According to r2SCAN+rVV10 shifted to the HSE06 gap, C4H7InO5 (Cmcm, #63) has an index of refraction along a at a wavelength of 589 nm of 1.54, an index of refraction along b at a wavelength of 589 nm of 1.54 and a real part of the refractive index for E ∥ c at 589 nm of 1.66. According to r2SCAN meta-GGA, La3Pd4Si4 (Immm) has a volume-normalized absorption cross section of a small nanosphere in water (400–700 nm) of 21 μm²/μm³ and a volume-normalized absorption cross section of a small nanosphere in water (700–1350 nm) of 8.0 μm²/μm³. According to r2SCAN meta-GGA, Pd6InSn intermetallic (P4/mmm, #123) has a shear modulus G of 44.5 GPa, a modulus of elasticity of 122 GPa, a Poisson's ratio σ of 0.38, a D_calc of 11.3 g cm⁻³, a bulk modulus of elasticity of 164 GPa and a universal anisotropy index A^U of 2.0. At the r2SCAN meta-GGA level, the (211) surface of Co2CuGe2 (Pmma) shows a vacuum work function of 4.72 eV.